DFT results

DFT (r2SCAN) gives Te as a dilute alloying solute in AlB2-type B2Sc (space group P6/mmm) (remark: it replaces B; with a chemical potential of -1.35 eV for the replaced atom) a solution enthalpy referenced to the pure solute element of 3.53 eV. DFT (r2SCAN) predicts that Ga as a dilute alloying solute in white tin (Sn) (remark: it replaces Sn) has a solution enthalpy referenced to the pure solute element of 0.20 eV, a volume difference relative to the pure host of -9.5 Å³ per solute atom and a strongest solute–vacancy binding energy among neighboring sites of -0.03 eV. DFT (r2SCAN) predicts that Ru as a dilute alloying solute in hexagonal Mn3Sn (space group P6_3/mmc) (remark: it replaces Mn; with a chemical potential of 0.0 eV for the replaced atom) has a solution enthalpy referenced to the pure solute element of -0.48 eV. DFT (r2SCAN) predicts that a dilute P solute in Sc5Ge4 (space group Pnma) (remark: it replaces Ge; with a chemical potential of -0.87 eV for the replaced atom) has a solution enthalpy referenced to the pure solute element of -2.33 eV. DFT (r2SCAN) predicts that Rh as a dilute alloying solute in Al3Ti (space group I4/mmm) (remark: it replaces Ti; with a chemical potential of -1.75 eV for the replaced atom) has a solution enthalpy referenced to the pure solute element of -1.71 eV. DFT (r2SCAN) gives a dilute Mn solute in Ta2N (space group P-31m) (remark: it replaces Ta; with a chemical potential of -0.39 eV for the replaced atom) a solution enthalpy referenced to the pure solute element of 0.90 eV. DFT (r2SCAN) gives dilute B(Si) in Fe2Si (space group P-3m1) (remark: with a chemical potential of -0.39 eV for the replaced atom) a solution enthalpy referenced to the pure solute element of 1.26 eV. DFT (r2SCAN) gives Al as a dilute alloying solute in In2IrLa (space group Cmcm) (remark: it replaces In; with a chemical potential of -0.48 eV for the replaced atom) a solution enthalpy referenced to the pure solute element of -0.68 eV. DFT (r2SCAN) predicts that Ge as a dilute alloying solute in AlCo2Fe (space group Fm-3m) (remark: it replaces Al; with a chemical potential of -1.12 eV for the replaced atom) has a solution enthalpy referenced to the pure solute element of -0.64 eV. DFT (r2SCAN) gives Sr as a dilute alloying solute in CCo3Sc (space group Pm-3m) (remark: it replaces Sc; with a chemical potential of -0.83 eV for the replaced atom) a solution enthalpy referenced to the pure solute element of 2.16 eV. DFT (r2SCAN) gives W as a dilute alloying solute in D03 CoFe3 (space group Fm-3m) (remark: it replaces Co; with a chemical potential of -0.46 eV for the replaced atom) a solution enthalpy referenced to the pure solute element of 0.79 eV. DFT (r2SCAN) gives a dilute Sr solute in WFe2P12 (space group Pbcn) (remark: it replaces W; with a chemical potential of -1.56 eV for the replaced atom) a solution enthalpy referenced to the pure solute element of 2.01 eV.